* orthorhombic ZrRuB3 in Cmcm: DFT-PBEsol net magnetic moment 0.00 μB/formula unit
* cubic TaAgCo4 in F-43m: DFT-PBEsol (remark: another spin order may be lower) net magnetic moment 2.9 μB per formula unit
* cubic Ni2CoSn in F-43m: DFT-HSE06 (remark: another spin order may be lower) magnetic moment per formula unit 2.77 μB
* chalcopyrite copper gallium telluride: HSE06+D3 total magnetic moment 0.00 μB/formula unit
* Ca5Fe6O14 in Cmc21: DFT-r2SCAN total magnetic moment 0.00 μB/formula unit
* Pt3Cu2Zn in Cmmm: DFT-r2SCAN magnetic moment per formula unit 0.00 μB
* monoclinic TlNbV2O8 in P21/m: DFT-r2SCAN magnetic moment 0.00 μB/formula unit
* tetragonal BaCuSF (barium copper sulfur fluoride) in P4/nmm: DFT-HSE06 magnetic moment 0.00 μB per formula unit
* tetragonal NiIn2 in I4/mmm: DFT-r2SCAN net magnetic moment per f.u. 0.00 Bohr magnetons
* monoclinic Mg(HSeO3)2 (magnesium hydrogen selenite) in P21/c: r²SCAN+rVV10 total magnetic moment 0.00 μB per formula unit
* orthorhombic MnCoRuSn in Pmmm: WC (remark: another spin order may be lower) net moment per formula unit 4.04 μB
* orthorhombic FeCoNi in Pnma: MS1 (remark: another spin order may be lower) net magnetic moment 5.01 μB per formula unit
* orthorhombic silicon disulfide: r²SCAN+rVV10 magnetic moment 0.00 μB/formula unit
* tetragonal Mg4NiGe in P4/nbm: DFT-r2SCAN net magnetic moment 0.00 μB per formula unit
* tetragonal AlSbTe in I-4m2: r²SCANh magnetic moment 0.00 μB/formula unit
* TlPO4 in Cmcm: DFT-r2SCAN magnetic moment 0.00 μB/formula unit
* trigonal SrCrF6 in P312: HISS (remark: another spin order may be lower) magnetic moment per formula unit 2.0 μB
* cubic Sc3CrN in Pm-3m: DFT-PBEsol (remark: not the ground state) magnetic moment per formula unit 3.65 μB
* Gd2ScO2 in I4/mmm: MVS (remark: another spin order may be lower) net magnetic moment 16.33 μB/formula unit
* tetragonal KMg4P3 in P4/mmm: DFT-r2SCAN magnetic moment per formula unit 0.00 μB
* Fe2CoNiPt2 in Fdd2: DFT-r2SCAN magnetic moment per formula unit 9.62 μB
* Ge2Mo2N5 in P63/mmc: DFT-r2SCAN magnetic moment per formula unit 0.00 μB
* orthorhombic BiCdS2Cl in Pnma: r²SCAN+rVV10 total magnetic moment 0.00 μB per formula unit
* orthorhombic EuMgBi2 in Fmmm: HSEsol (remark: another spin order may be lower) magnetic moment per formula unit 6.99 μB
* monoclinic Mg2VI6 in C2/m: rVV10 total magnetic moment 3.00 μB/formula unit
* KIO3 in P212121: DFT-r2SCAN net moment 0.00 μB/formula unit
* Sc4SiSe3 in I4/mmm: DFT-PBEsol total spin moment 0.00 μB/formula unit
* rock-salt manganese(II) sulfide: DFT-r2SCAN magnetic moment per formula unit 0.00 μB
* TmCoO3 in Pnma: DFT-PBE (remark: 4f moments left out) net magnetic moment 0.00 μB/formula unit
* cubic MoCoSi in F-43m: DFT-PBE (remark: another spin order may be lower) total magnetic moment 0.76 μB/formula unit
* Hf4Zr2N in C2/m: DFT-r2SCAN net moment 0.00 μB/formula unit
* Rb3CrF6 in Fm-3m: LDA+U net magnetic moment per f.u. 3.0 Bohr magnetons